We ran r²SCANh on SrAl2O4 (space group C2, #5) and found that its unit cell volume (28 atoms) is 384.2 Å³.
We ran r2SCAN on Ba2Ta15O32 (space group R-3, #148) and found that its volume of the unit cell (hexagonal axes) is 1876 Å³ and its number of atoms in the cell is 147.
When MnFeSb (space group P4/nmm, #129) is calculated with r2SCAN, the unit cell volume (Z = 2) is 105.4 Å³.
We ran PET-OMat-S (machine-learned potential) on AuCuPS4 (space group I-4, #82) and found that its cell volume V is 302.9 Å³ and its number of atoms in the cell is 14.
When PdNiAgSn (space group I-4m2, #119) is calculated with rev-vdW-DF2, the volume of the conventional unit cell (Z = 2) is 126.1 Å³.
We ran PBEsol on Cr3FeCo4 (space group Fmm2, #42) and found that its unit cell volume is 327.7 Å³ and its number of atoms in the cell is 32.
We ran vdW-DF3-opt2 on TiTaNb2 (space group F-43m, #216) and found that its cell volume (Z = 4) is 279.8 Å³ and its volume per atom is 17.48 Å³.
We ran r2SCAN on NiCu2 (space group P-3m1, #164) and found that its cell volume V is 33.06 Å³ and its number of formula units Z is 1.